Calculated properties

Au5BiSi2Sr (P4/mmm, tetragonal)
functional: r2SCAN meta-GGA
resistivity times mean free path along worst axis: 25.1 ×10⁻¹⁶ Ω m²

intermetallic Mn2Pd9Zn (P4/mmm, tetragonal)
functional: r2SCAN meta-GGA
resistivity times mean free path along worst axis: 17.7 ×10⁻¹⁶ Ω m²

FeNiB2 (iron nickel boride) (Amm2, orthorhombic)
functional: r2SCAN meta-GGA
resistivity times mean free path along worst axis: 24.7 ×10⁻¹⁶ Ω m²

La12InSi5 (Immm)
functional: r2SCAN meta-GGA
resistivity times mean free path along worst axis: 58.4 ×10⁻¹⁶ Ω m²
spin polarisation of current: -16 %

LaRhAl5 (P4/mmm)
functional: r2SCAN meta-GGA
resistivity times mean free path along worst axis: 34.3 ×10⁻¹⁶ Ω m²

Ba6BiBr3Se2 (C2/m, monoclinic)
functional: r2SCAN+rVV10
resistivity times mean free path along worst axis: 36.1 ×10⁻¹⁶ Ω m²

La3AlGe (lanthanum aluminum germanide) (Fmmm, orthorhombic)
functional: r2SCAN meta-GGA
resistivity times mean free path along worst axis: 61.1 ×10⁻¹⁶ Ω m²

CN3Sc8 (R-3m, rhombohedral)
functional: r2SCAN meta-GGA
resistivity times mean free path along worst axis: 54.4 ×10⁻¹⁶ Ω m²

Fe10GaAl5 (I422)
functional: r2SCAN meta-GGA
resistivity times mean free path along worst axis: 25.0 ×10⁻¹⁶ Ω m²
spin polarisation of current: 54 %

LaNiRhSi2 (lanthanum nickel rhodium silicide) (I-4m2, tetragonal)
functional: r2SCAN meta-GGA
resistivity times mean free path along worst axis: 16.2 ×10⁻¹⁶ Ω m²
spin polarisation of current: 25 %

intermetallic Ca2Pd3Ga4 (Cmce, orthorhombic)
functional: r2SCAN meta-GGA
resistivity times mean free path along worst axis: 19.4 ×10⁻¹⁶ Ω m²

Sc4Nb2Sn3C3 (scandium niobium tin carbide) (C2/c, monoclinic)
functional: r2SCAN meta-GGA
resistivity times mean free path along worst axis: 44.1 ×10⁻¹⁶ Ω m²

Cr9CoB6 (chromium cobalt boride) (I4/m, tetragonal)
functional: r2SCAN meta-GGA
resistivity times mean free path along worst axis: 33.9 ×10⁻¹⁶ Ω m²

intermetallic Cu3Au8Al2 (C2/m, monoclinic)
functional: r2SCAN meta-GGA
resistivity times mean free path along worst axis: 18.7 ×10⁻¹⁶ Ω m²

KNa2 (P63/mmc)
functional: r2SCAN meta-GGA
resistivity times mean free path along worst axis: 25.1 ×10⁻¹⁶ Ω m²

intermetallic Mg6RhCu5 (Cmmm, orthorhombic)
functional: r2SCAN meta-GGA
resistivity times mean free path along worst axis: 10.1 ×10⁻¹⁶ Ω m²

intermetallic SrCuIn5 (P4/mmm, tetragonal)
functional: r2SCAN meta-GGA
resistivity times mean free path along worst axis: 15.1 ×10⁻¹⁶ Ω m²

Mg3Pt2Sn2 (P63/mmc)
functional: r2SCAN meta-GGA
resistivity times mean free path along worst axis: 27.1 ×10⁻¹⁶ Ω m²

EuPdGe3 (europium palladium germanide) (I4mm, tetragonal)
functional: r2SCAN meta-GGA
resistivity times mean free path along worst axis: 31.8 ×10⁻¹⁶ Ω m²

intermetallic La2RhSn4 (Amm2, orthorhombic)
functional: r2SCAN meta-GGA
resistivity times mean free path along worst axis: 52.3 ×10⁻¹⁶ Ω m²

TiVGaC (titanium vanadium gallium carbide) (P-3m1, trigonal)
functional: r2SCAN meta-GGA
resistivity times mean free path along worst axis: 28.0 ×10⁻¹⁶ Ω m²

intermetallic Fe2Co5Pt5 (C2/m, monoclinic)
functional: r2SCAN meta-GGA
resistivity times mean free path along worst axis: 17.4 ×10⁻¹⁶ Ω m²
spin polarisation of current: 66 %

intermetallic Fe7Ir (I4/mmm, tetragonal)
functional: r2SCAN meta-GGA
resistivity times mean free path along worst axis: 12.6 ×10⁻¹⁶ Ω m²
spin polarisation of current: 26 %

Ag2Au2Zn7 (C2/m)
functional: r2SCAN meta-GGA
resistivity times mean free path along worst axis: 12.0 ×10⁻¹⁶ Ω m²